Computed values

Compound, Symmetry, Theory, Result
Zr5Zn, P4/mmm, r2SCAN, unit cell volume 130.9 Å³; number of atoms in the cell 6; volume per atom 21.81 Å³
Ti2MnO5, "C2/c, No. 15", r2SCAN, volume of the conventional unit cell 347.8 Å³; number of formula units Z 4; volume per atom 10.87 Å³
Ni6GeSi, P4/mmm, PBE, volume of the unit cell 88.96 Å³; number of formula units Z 1
GeBi2Sb2Te7, P3m1, LDA, cell volume (Z = 1) 363.2 Å³; volume per atom 30.26 Å³
CrMnSr2O6, "P4/mmm, No. 123", PBE, volume of the unit cell (Z = 1) 114.0 Å³; volume per atom 11.40 Å³
SnAuPdAg3, "P1, No. 1", PET-OMat-S (machine-learned potential), volume of the conventional unit cell (Z = 1) 108.8 Å³
In7Ag, P-6m2, PET-OMat-S (machine-learned potential), cell volume V (8 atoms) 210.7 Å³
Ni2Pt3Fe2, "Cm, No. 8", MACE-MPA-0 (machine-learned potential), unit cell volume (14 atoms) 189.6 Å³
Cu3Te2O6Cl2, "C2/m, No. 12", r2SCAN+U+rVV10, unit-cell volume (26 atoms) 430.0 Å³
La2PN, P4/mmm, r2SCAN, unit cell volume (Z = 1) 94.38 Å³
Ni3PtCo3Cu, "P-4m2, No. 115", PBEsol, unit-cell volume (Z = 1) 89.69 Å³
RhAcO3, "Pm-3m, No. 221", r2SCAN, conventional cell volume (Z = 1) 64.70 Å³
bismuth sulfide chloride, "P21/m, No. 11", r2SCAN+rVV10, unit cell volume 158.9 Å³; number of atoms in the cell 6
NaNbSe2, P63/mmc, PET-OMat-S (machine-learned potential), unit cell volume (Z = 2) 167.5 Å³
Sb4Te3, "R-3m, No. 166", r2SCAN+rVV10, "unit-cell volume (hexagonal axes, Z = 6) 1352 Å³"
LuSeO3F, "P21/c, No. 14", HSE06, cell volume (24 atoms) 317.3 Å³
SnTe3, P4/mmm, PET-OMat-S (machine-learned potential), unit-cell volume (4 atoms) 133.3 Å³
Nb6LaSe8, "R-3, No. 148", PBE, "volume of the unit cell (hexagonal axes, 45 atoms) 994.0 Å³; volume per atom 22.09 Å³"
GaV2Ta2Ge, "C2/m, No. 12", HSE06, volume of the conventional unit cell 180.0 Å³; number of formula units Z 2
AuCu2Ag5, "Amm2, No. 38", MACE-MPA-0 (machine-learned potential), cell volume (Z = 4) 532.6 Å³
AlFeSi2, "Cmcm, No. 63", PBEsol, volume of the conventional unit cell 206.7 Å³; number of atoms in the cell 16
MoZr5N6, "P-6m2, No. 187", PBEsol, unit cell volume 137.0 Å³; number of formula units Z 1; volume per atom 11.41 Å³
lithium arsenide, "P63/mmc, No. 194", PBEsol, cell volume V 127.9 Å³; number of formula units Z 2
V2O11Se2, "C2/c, No. 15", r2SCAN+rVV10, volume of the unit cell 753.6 Å³; number of atoms in the cell 60
Na2CaCl4, C2/m, r2SCAN, cell volume 360.4 Å³; number of formula units Z 2
Ca2AsP, "P3m1, No. 156", r2SCAN+rVV10, volume of the conventional unit cell 99.80 Å³; number of formula units Z 1
Ba2SrGa2Al2, Immm, r2SCAN, cell volume 454.2 Å³; number of atoms in the cell 14; volume per atom 32.44 Å³
ThLi2Ge2, "I4/mmm, No. 139", r2SCAN, unit cell volume (Z = 2) 193.7 Å³
LiYSe2, I41/amd, r2SCAN, cell volume V 373.8 Å³; number of formula units Z 4
Bi6SeO12, "R-3, No. 148", r2SCAN, "cell volume (hexagonal axes, Z = 3) 862.4 Å³"
PdCoFe2, "P4/mmm, No. 123", PBEsol, cell volume (4 atoms) 48.36 Å³
CdAl4As4Se, R3m, PET-OMat-S (machine-learned potential), cell volume (hexagonal axes) 737.5 Å³; number of atoms in the cell 30; volume per atom 24.58 Å³